Computed values

We ran r2SCAN+U on SrCoF4 (space group P21) and found that its mean spins with what they induce (Co) is 3 μB.